DFT results

GGA-PBEsol gives Ru4Co2MnNi [Amm2, No. 38] a D(E) averaged from about 0.2 eV below to about 0.2 eV above EF of 1.167 states/eV per atom, a spin polarization around the Fermi energy of -2.77 %, a shear modulus (VRH average) of 150.8 GPa, an E_Hill of 387.0 GPa, a largest atomic spin magnetic moment of 0.730 Bohr magnetons and a VRH Poisson's ratio of 0.283.
rMS-RPBEl predicts that the Ca3Pt4Si2(010) surface [C2/m, No. 12] (4.2 Å film) has a D(E) averaged from about 0.2 eV below to about 0.2 eV above EF of 0.461 states/eV per atom.
GGA-PBEsol predicts that Nd2AuZnSi2 [P-6m2] has a D(E) averaged from about 0.2 eV below to about 0.2 eV above EF of 2.815 states/eV per atom, a spin polarization around the Fermi energy of 92.85 % and a largest atomic spin magnetic moment of 3.331 Bohr magnetons.
GGA-PBEsol predicts that WMnMoAl [F-43m, No. 216] has a D(E) averaged from about 0.2 eV below to about 0.2 eV above EF of 0.844 states/eV per atom, a Fermi velocity averaged over the Fermi surface of 2.801 10⁵ m/s, a spin polarization around the Fermi energy of -40.64 %, a shear modulus (VRH average) of 90.91 GPa, an E_Hill of 239.5 GPa and a second-order elastic constant C11 of 307.7 GPa.
BEEF-vdW gives La2SnN [R-3m, No. 166] (on the lattice of Y2SnN) a D(E) averaged from about 0.2 eV below to about 0.2 eV above EF of 0.559 states/eV per atom and a Fermi velocity averaged over the Fermi surface of 3.908 10⁵ m/s.
OFR2 predicts that BaAg2SnO4 [I222, No. 23] has a D(E) averaged from about 0.2 eV below to about 0.2 eV above EF of 0.049 states/eV per atom.
r²SCAN predicts that Li3Tl [Fm-3m] (at 4.5 GPa) has a D(E) averaged from about 0.2 eV below to about 0.2 eV above EF of 0.332 states/eV per atom and a Fermi velocity averaged over the Fermi surface of 9.645 10⁵ m/s.
vdW-DF predicts that Ba2CaNbO6 [C2/m, No. 12] has a D(E) averaged from about 0.2 eV below to about 0.2 eV above EF of 0.957 states/eV per atom.
r2SCAN+SOC gives Ta3Mo4 [I4/mmm] (on the lattice of Ta3V4) a D(E) averaged from about 0.2 eV below to about 0.2 eV above EF of 0.485 states/eV per atom.
rSCAN predicts that IrRhCdIn [F-43m, No. 216] has a D(E) averaged from about 0.2 eV below to about 0.2 eV above EF of 0.326 states/eV per atom and a Fermi velocity averaged over the Fermi surface of 7.198 10⁵ m/s.
HSE06 gives BaCoGa6 [P4/mmm, No. 123] a D(E) averaged from about 0.2 eV below to about 0.2 eV above EF of 0.280 states/eV per atom.
HISS+SOC gives NiAuIn [Imma, No. 74] (+2% uniaxial strain along [010]) a D(E) averaged from about 0.2 eV below to about 0.2 eV above EF of 0.327 states/eV per atom, a strain energy per atom of 1.569 meV atom⁻¹ and a uniaxial normal stress (compression negative) of 1.523 GPa.
GAM predicts that Mg3Pt2ZnGa3 [P-62m] has a D(E) averaged from about 0.2 eV below to about 0.2 eV above EF of 0.301 states/eV per atom.
r²SCAN predicts that Mn4FeIr3 [I4/mmm, No. 139] has a D(E) averaged from about 0.2 eV below to about 0.2 eV above EF of 0.512 states/eV per atom, a spin polarization around the Fermi energy of 94.66 %, a shear modulus (VRH average) of 97.83 GPa, an E_Hill of 247.3 GPa, a second-order elastic constant C11 of 335.2 GPa and a second-order elastic constant C12 of 39.55 GPa.
GGA-PBEsol predicts that ScZr2Au3Al3 [Amm2, No. 38] (+2% biaxial strain in the (001) plane, other dimensions held) has a D(E) averaged from about 0.2 eV below to about 0.2 eV above EF of 0.445 states/eV per atom, a strain energy per atom of 13.12 meV atom⁻¹ and a ⟨σ∥⟩ (tension positive) of 5.519 GPa.
In experiments on unstrained CrS (C2/c), the ordered moment is 3.4 μB (for Cr, 77 K). GGA-PBEsol predicts that NiAs-type CrS [P63/mmc] (on the lattice of NbS) has a D(E) averaged from about 0.2 eV below to about 0.2 eV above EF of 0.856 states/eV per atom, a Fermi velocity averaged over the Fermi surface of 3.225 10⁵ m/s, a spin polarization around the Fermi energy of -14.61 % and a largest atomic spin magnetic moment of 2.869 Bohr magnetons.